r2SCAN run on Zr3IrCu2Al3 in P-62m finished: elastic constant (C11) = 225 GPa, elastic constant (C12) = 85.2 GPa, elastic constant (C13) = 117 GPa, elastic constant (C33) = 194 GPa, elastic constant (C44) = 101 GPa
r²SCAN+rVV10 with HSE06 band edges run on cubic CdF₂ (111)/orthorhombic Si₂N₂O (010) finished: valence offset (film less substrate) = -3.22 eV, conduction offset (film less substrate) = -4.64 eV
HSE06 with spin–orbit coupling run on monoclinic LiYO₂, positive charge carriers (holes) finished: Seebeck coefficient at 900 K (doping 1e+18 per cm³) = 839 μV/K, Seebeck coefficient at 900 K (doping 1e+19 per cm³) = 641 μV/K, Seebeck coefficient at 900 K (doping 1e+20 per cm³) = 442 μV/K, Seebeck coefficient at 900 K (doping 1e+21 per cm³) = 244 μV/K
r2SCAN run on YbPtP in P6̄m2 finished: permittivity at 633 nm (ε2) = 12
r²SCAN+rVV10 run on CsTlRe₂O₈ in P3̄m1 finished: mean Bader basin volume (Cs) = 34.6 Å³, mean Bader basin volume (Tl) = 31.0 Å³, mean Bader basin volume (Re) = 12.4 Å³, mean Bader basin volume (O) = 19.6 Å³
r2SCAN run on Fe₂Ir in Cmcm finished: states at the Fermi level per eV per atom of its element (Fe 3d) = 0.39, states at the Fermi level per eV per atom of its element (Ir 5d) = 0.25
r2SCAN run on MgHfZr2C in P4/mmm finished: field gradient Vzz (C) = -0.08 ×10²¹ V/m², field gradient's asymmetry (C) = 0.00
r2SCAN run on Heusler LuCu2In in Fm-3m finished: bulk modulus = 102 GPa
r2SCAN run on CoNi5 in P-6m2, (11-20) surface, 7.3 Å film finished: work function = 4.3 eV
r2SCAN run on Mn5Sn in Cmmm, 119Sn Mössbauer spectrum finished: isomer shift against CaSnO3 or SnO2 (Sn) = 1.57 mm/s, quadrupole splitting (Sn) = -0.17 mm/s, field gradient Vzz (Sn) = 1.95 ×10²¹ V/m², field gradient's asymmetry (Sn) = 0.47
r2SCAN run on Ag₄Zn₂Sn in I4/mmm finished: shear modulus = 12.2 GPa, Young's modulus = 35.0 GPa, Poisson ratio = 0.43, density = 8.92 g/cm³, hydrostatic bulk modulus = 86.5 GPa, universal anisotropy index = 2.6
r²SCAN+rVV10 run on RbLiTiTe₃ in P2₁/m finished: electrons per atom (filled shells, Rb 4p) = 6.0, band centre from the valence band top (filled shells, Rb 4p) = -11.71 eV, electrons per atom (filled shells, Ti 3d) = 2.7, band centre from the valence band top (filled shells, Ti 3d) = -2.37 eV, electrons per atom (filled shells, Te 5s) = 1.8, band centre from the valence band top (filled shells, Te 5s) = -10.81 eV
r²SCAN+rVV10 run on Na₂TlGa₃I₆ in C2/m finished: formation energy = -0.7 eV per atom
r2SCAN run on DyAsTe in Pnma finished: hole mass (along a) = 0.23 m_e, hole mass (along b) = 0.36 m_e, hole mass (along c) = 0.99 m_e
r²SCAN with spin–orbit coupling run on SrRh₂Ga₂ in Fddd (remark: The undoped crystal's own electrons and holes change the coefficient by 10 μV/K or more up to 10¹⁹ per cm³ at 300 K, up to 10²⁰ at 600 K and up to 10²¹ at 900 K, and the second set's often at heavier doping and lower temperature too. Those values, of which some even have their sign reversed, hang on the gap, and on giving electrons and holes the same relaxation time. HSE06 gives these bands a gap of 0.05 eV) finished: undoped carriers of each sign (300 K) = 6.5e+18 per cm³, undoped carriers of each sign (600 K) = 5.5e+19 per cm³, undoped carriers of each sign (900 K) = 1.9e+20 per cm³
r2SCAN run on BaRhIrGa₂ in P4/nmm finished: electrons per atom (filled shells, Ga 4s) = 1.3, band centre from the Fermi level (filled shells, Ga 4s) = -6.60 eV, electrons per atom (filled shells, Ga 4p) = 2.1, band centre from the Fermi level (filled shells, Ga 4p) = -3.15 eV